Simulation summary

* NbIrAgAl (P4₂/mmc, tetragonal), cell parameters taken from NbIrCuAl: PBEsol power reflection coefficient at 589 nm 51.25 %, refractive index at 589 nm 3.359, absorption index k at 589 nm 2.926, refractive index at 193 nm 1.931, absorption index k at 193 nm 2.402